| Compound | Symmetry | Theory | Result |
|---|---|---|---|
| WVSiGe3 | Cm | DFT-LDA | cell volume (Z = 2) 167.9 Å³ |
| MgMnCu4Zn2 | P4/mmm | DFT (r2SCAN) | cell volume 105.4 Å³; number of formula units Z 1 |
| chalcopyrite SnMgAs2 | - | DFT-LDA | unit cell volume (Z = 4) 427.5 Å³ |
| TcNiSi2 | Ibam | DFT (r2SCAN) | unit cell volume (Z = 8) 385.3 Å³; volume per atom 12.04 Å³ |
| AgFrS | #63 | DFT (r2SCAN) | conventional cell volume 428.9 Å³; number of formula units Z 4 |
| MgSn3O4 | #38 | vdW-DF3-opt2 | unit cell volume 284.4 Å³; number of formula units Z 2 |
| CuPbSeF | #129 | DFT-LDA | unit cell volume 137.3 Å³; number of formula units Z 2; volume per atom 17.16 Å³ |
| Hf3Zn4Ge2 | P-62m | DFT (r2SCAN) | conventional cell volume 149.0 Å³; number of atoms in the cell 9 |
| InAgRb2Br4 | #10 | r2SCAN+rVV10+SOC | cell volume V 272.4 Å³; number of formula units Z 1 |
| VNb2C | #194 | DFT (r2SCAN) | unit cell volume 115.8 Å³; number of atoms in the cell 8; volume per atom 14.48 Å³ |
| Ta2Co | I4/mcm | EAM (force field) | cell volume (Z = 4) 188.8 Å³ |
| ZnHgMgTe3 | #156 | DFT-LDA | cell volume (Z = 1) 183.8 Å³ |
| PdLiH | #123 | r2SCAN+rVV10 | volume of the conventional unit cell (Z = 1) 29.88 Å³ |
| HfPt2O6 | P-31m | DFT (r2SCAN) | volume of the unit cell 102.4 Å³; number of atoms in the cell 9 |
| Ga3As2P | #119 | DFT (r2SCAN) | unit cell volume (Z = 2) 262.6 Å³ |
| La2Sb | #129 | optB88-vdW | unit cell volume (Z = 2) 198.8 Å³ |
| Mg17BiLaO20 | #11 | r2SCAN+U | unit-cell volume 809.6 Å³; number of atoms in the cell 78 |
| TcZr6ThPb8O24 | #146 | DFT (r2SCAN) | unit cell volume (hexagonal axes, 120 atoms) 1739 Å³ |
| Al3Fe4 | #166 | DFT (r2SCAN) | unit-cell volume (hexagonal axes, Z = 3) 264.4 Å³ |
| NiPt5Ge4 | #38 | DFT (PBEsol) | cell volume 309.7 Å³; number of atoms in the cell 20 |
| SnAl2PbO6 | #123 | MACE-MPA-0 (machine-learned potential) | volume of the conventional unit cell (10 atoms) 110.2 Å³ |
| In2Ca2S5 | #164 | r2SCAN+rVV10 | unit cell volume (9 atoms) 224.4 Å³ |
| ZnAu4Ca2Si3 | #115 | DFT (r2SCAN) | conventional cell volume (Z = 1) 190.9 Å³ |
| Mo | Pm-3n | PET-MAD-S 1.6 (machine-learned potential) | volume of the conventional unit cell (8 atoms) 126.7 Å³ |
| WFe2O6 | #136 | r2SCAN+U | volume of the unit cell 193.1 Å³; number of formula units Z 2 |
| BiSc5 | #65 | DFT (r2SCAN) | cell volume 291.0 Å³; number of formula units Z 2; volume per atom 24.25 Å³ |
| AlGa4In3Sb8 | #6 | DFT-LDA | cell volume (16 atoms) 480.7 Å³ |
| Au4Ag4SeS3 | #8 | PET-OMat-S+D3(BJ) (machine-learned potential) | unit cell volume (24 atoms) 533.1 Å³ |
| CuNi2Hf | #139 | DFT-LDA | conventional cell volume (Z = 2) 99.55 Å³ |
| TbKRb2F6 | #14 | DFT (r2SCAN) | unit cell volume (20 atoms) 397.8 Å³ |
| 1T-TiS2 | - | rVV10 | cell volume V 58.56 Å³; number of atoms in the cell 3 |
| V3HfSi2C6 | #156 | MACE-MPA-0 (machine-learned potential) | unit cell volume (12 atoms) 143.1 Å³; volume per atom 11.92 Å³ |